SG4 gives CuMo8 (space group I4/mmm) (in the unit cell of TiMo8) a calculated E_g of 0.00 eV. DFT-r2SCAN predicts that a nitrogen–phosphorus defect pair (N_O–P_Si) in zircon-type HfSiO4 has a lowest obtained energy ΔE_min at 3.3 Å defect spacing and charge 0, measured from the closest-pair configuration of 0.82 eV, a lowest obtained energy ΔE_min at 3.53 Å defect spacing and charge 0, measured from the closest-pair configuration of 0.86 eV, a lowest obtained energy ΔE_min at 3.99 Å defect spacing and charge 0, measured from the closest-pair configuration of 0.75 eV and a lowest obtained energy ΔE_min at 4.34 Å defect spacing and charge 0, measured from the closest-pair configuration of 0.86 eV. DFT-r2SCAN gives the PdGe–Si(111) interface an interfacial energy of 0.36 J/m2. DFT-PBEsol predicts that Pb4S3Se (space group C2/m) has a Pb–neighbour distance averaged over the 6 closest atoms of 2.977 Å. r2SCAN+rVV10 predicts that Al(111) deposited on Ti-terminated aluminium diboride-type TiB2(0001) has a work of separation of 3.99 J/m2, a work of adhesion (lesser of the work of separation and twice the metal surface energy) of 2.06 J/m2, an angle of contact of 0 ° and a film–substrate separation of 2.26 Å. DFT-r2SCAN gives LaNiAgSn2 (space group P4/nmm) a density of states at the Fermi energy including spin-orbit interaction of 0.38 per eV per atom. optPBE-vdW predicts that Zr6NiSe2 (space group P-62m) has a volume of 19.8 A^3/atom. HSE06+SOC predicts that the Ga0.625In0.375As/InP heterojunction on a (110) InP substrate has a conduction band step from Ga0.625In0.375As to InP of 0.325 eV, a valence band step from InP to Ga0.625In0.375As of 0.484 eV, a calculated band gap E_g of Ga0.625In0.375As of 0.575 eV and a calculated band gap E_g of InP of 1.384 eV. DFT-r2SCAN predicts that Cu6OF11 (space group P1) has a calculated band gap E_g of the nonmetallic spin channel of 1.12 eV. DFT-r2SCAN predicts that MgHf2Pt9 (space group P4/mmm) has an EFG V_zz (Mg) of 0.15 ×10²¹ V/m², a Mg-site field-gradient asymmetry parameter of 0.00, a magnitude of the Mg quadrupole coupling constant of 0.730 MHz, a Mg NQR frequency ν_NQR (highest line) of 0.219 MHz and a Hf-site field-gradient asymmetry parameter of 0.00. PBE0 gives LiAgCl2 (space group I-42d) a calculated E_g of 4.84 eV. PET-OMAD-S (machine-learned potential) predicts that δ′-Ti2N (space group I41/amd) has a lowest zone-center optical phonon frequency (negative if imaginary) of 212.1 1/cm. r2SCAN+SOC gives Na3NpO4(OH)2 (space group Fdd2) (remark: The undoped crystal's own electrons and holes change the coefficient by 10 μV/K or more up to 10¹⁸ per cm³ at 900 K, and the second set's often at heavier doping and lower temperature too. Those values hang on the gap, and on giving electrons and holes the same relaxation time. r2SCAN usually makes a gap too narrow. HSE06 gives these bands a gap of 3.14 eV; The holes are so heavy that they may hop rather than move in bands, which the calculation assumes) a Seebeck coefficient along a at zero doping and T = 900 K of 794 uV/K, a Seebeck coefficient along b at zero doping and T = 900 K of 783 uV/K and a Seebeck coefficient along c at zero doping and T = 900 K of 765 uV/K. DFT-r2SCAN predicts that WFeRu2 (space group P4/mmm) has an electron occupation of the 5d subshell per tungsten atom of 4.8, a tungsten 5d band centre (filled states only, Fermi level at zero) of -3.47 eV, an electron occupation of the 3d subshell per iron atom of 6.6, an iron 3d band centre (filled states only, Fermi level at zero) of -2.86 eV, an electron occupation of the 4d subshell per ruthenium atom of 7.3 and a ruthenium 4d band centre (filled states only, Fermi level at zero) of -3.01 eV. DFT-r2SCAN gives BaPr2In2O7 (space group P42/mnm) (at a temperature of 300 K) a phonon thermal conductivity along the a axis of 3.0 W/(m K), a lattice thermal conductivity along the b axis of 3.0 W/(m K) and a lattice thermal conductivity along [001] of 2.6 W/(m K). DFT-HSE06 predicts that Sr2Mn2O5 (space group Pbam) has a calculated E_g^dir of 3.27 eV, a D_calc of 5.38 g/cm^3 and a decomposition energy ΔE_d (compound minus competing phases) of -25 meV/atom. DFT-r2SCAN predicts that CrIr2Pd (space group R-3m) has an EFG V_zz (Cr) of -2.49 ×10²¹ V/m², a Cr-site field-gradient asymmetry parameter of 0.85, a magnitude of the Cr quadrupole coupling constant of 9.04 MHz, a Cr NQR frequency ν_NQR (highest line) of 5.04 MHz, an EFG V_zz (Pd) of 1.19 ×10²¹ V/m² and a Pd-site field-gradient asymmetry parameter of 0.30. DFT-HSE06 predicts that BaAu2As4 (space group Fddd) has a calculated E_g^dir of 0.87 eV, a calculated band gap in the presence of spin-orbit coupling of 0.69 eV and a calculated lowest direct energy gap with spin–orbit effects of 0.87 eV. r2SCAN+rVV10 gives CsN3(100) covered by Pt2B(0001) (remark: this method failed a lab check: work of separation) a work of separation of 0.698 J/m2. r2SCAN+rVV10 predicts that SrMoO4(001) covered by YZn(100) has a minimum interfacial distance of 2.17 Å and an interface dipole potential step ΔV of -0.16 eV. r2SCAN+SOC gives MgB4 (space group Pnma) (remark: The undoped crystal's own electrons and holes change the coefficient by 10 μV/K or more up to 10¹⁸ per cm³ at 600 K and up to 10¹⁹ at 900 K, and the second set's often at heavier doping and lower temperature too. Those values hang on the gap, and on giving electrons and holes the same relaxation time. r2SCAN usually makes a gap too narrow. HSE06 gives these bands a gap of 0.67 eV) a Seebeck coefficient at zero doping and 300 K with 1/τ(E) ∝ DOS(E) of 701 uV/K, a Seebeck coefficient at zero doping and 600 K with 1/τ(E) ∝ DOS(E) of 372 uV/K and a Seebeck coefficient at zero doping and 900 K with 1/τ(E) ∝ DOS(E) of 260 uV/K. DFT-r2SCAN predicts that diamond cubic Si (at a temperature of 300 K) has an upper cut-off frequency enclosing 50% of the integrated spectral thermal conductivity κ(ω) of 98 1/cm and an upper cut-off frequency enclosing 90% of the integrated spectral thermal conductivity κ(ω) of 223 1/cm. DFT-r2SCAN predicts that Y4Mg3Tl (space group R-3m) has a calculated E_g of 0.00 eV. PBE0 gives a germanium–yttrium defect pair (Ge_Al–Y_Al) in wurtzite AlN (space group P63mc) a complex binding energy for (Ge_Al-Y_Al)^+ from Ge_Al^+ + Y_Al^0 (positive if bound) of 0.02 eV.